According to r²SCAN+U+rVV10, NiI2F2 (space group Cmmm) has a quadrupole coupling size (I) of 1162 MHz, a highest NQR line (I) of 348 MHz, a field gradient Vzz (F) of 14.0 ×10²¹ V/m² and a field gradient's asymmetry (F) of 0.02. At the r2SCAN level, Ga2Zn2MgBa (space group P-3m1) shows a quadrupole coupling size (Mg) of 0.470 MHz, a highest NQR line (Mg) of 0.141 MHz, a field gradient Vzz (Zn) of 4.42 ×10²¹ V/m², a field gradient's asymmetry (Zn) of 0.00, a quadrupole coupling size (Zn) of 13.0 MHz and a highest NQR line (Zn) of 3.91 MHz. At the r2SCAN level, FrSeO2F (space group P2_1/m) shows a quadrupole coupling size (O) of 7.61 MHz, a highest NQR line (O) of 2.19 MHz, a field gradient Vzz (F) of 16.4 ×10²¹ V/m² and a field gradient's asymmetry (F) of 0.00. At the r2SCAN level, ZnNi8Co2 (space group C2/m) shows a quadrupole coupling size (Zn) of 0.385 MHz and a highest NQR line (Zn) of 0.110 MHz. At the r2SCAN level, Ir4La2LiGe3 (space group P-4m2) shows a quadrupole coupling size (La) of 35.6 MHz and a highest NQR line (La) of 7.56 MHz. At the r²SCAN+U level, Cs2Ni3PdF12 (space group R-3m) shows a quadrupole coupling size (Ni) of 30.3 MHz and a highest NQR line (Ni) of 15.2 MHz. At the r2SCAN level, InPt8Pd2 (space group C2/m) shows a quadrupole coupling size (In) of 47.3 MHz and a highest NQR line (In) of 7.76 MHz. At the r2SCAN level, PdNiSc3 (space group P2_1/m) shows a quadrupole coupling size (Pd) of 141 MHz and a highest NQR line (Pd) of 41.8 MHz. According to r²SCAN+rVV10, Hf2SbSe2 (space group R-3m) has a quadrupole coupling size (Sb) of 50.9 MHz, a highest NQR line (Sb) of 15.3 MHz and a field gradient Vzz (Se) of 0.00 ×10²¹ V/m². According to r2SCAN, GaTiPt2 (space group Pmmn) has a quadrupole coupling size (Ga) of 11.2 MHz and a highest NQR line (Ga) of 5.58 MHz. According to r2SCAN, Zn6Au6Ca (space group P6/mmm) has a quadrupole coupling size (Zn) of 7.54 MHz and a highest NQR line (Zn) of 2.16 MHz. At the r2SCAN level, CuCo2La5 (space group I4/mcm) shows a quadrupole coupling size (Cu) of 7.13 MHz and a highest NQR line (Cu) of 3.66 MHz. At the r2SCAN level, CoSrPH (space group P4/nmm) shows a quadrupole coupling size (H) of 0.0028 MHz and a highest NQR line (H) of 0.0021 MHz. At the r2SCAN level, CuCo3La2Ge4 (space group P-4m2) shows a quadrupole coupling size (Cu) of 1.93 MHz and a highest NQR line (Cu) of 0.963 MHz. At the r2SCAN level, LaAu5In (space group I-4m2) shows a quadrupole coupling size (In) of 105 MHz and a highest NQR line (In) of 17.5 MHz. According to r2SCAN, GaTaTi2C2 (space group P6_3/mmc) has a quadrupole coupling size (Ta) of 443 MHz, a highest NQR line (Ta) of 94.9 MHz, a field gradient Vzz (Ga) of -14.7 ×10²¹ V/m², a field gradient's asymmetry (Ga) of 0.00, a quadrupole coupling size (Ga) of 60.6 MHz and a highest NQR line (Ga) of 30.3 MHz.